Calculated properties

Q: What does r2SCAN+rVV10 give for CsFNpSe2 (No. 11)?
A: The effective mass of electrons is 15.00 mₑ.

Task: estimate the r2SCAN+rVV10 result for KF(100) (Fm-3m) on WS2(0001) (P63/mmc).
Answer: interfacial work of separation 0.255 J/m², minimum atom–atom distance between film and substrate 3.33 angstrom and interfacial dipole shift -0.285 eV